Computed values

tetragonal lutetium oxyfluoride in P4/nmm, No. 129 | r2SCAN | ΔEf -4.02 eV/atom
monoclinic LuGeF7 in P21, No. 4 | r2SCAN | mass per unit volume 5.52 g/cc | energy above the convex hull of competing phases 13 meV per atom | cohesive energy 4.99 eV/atom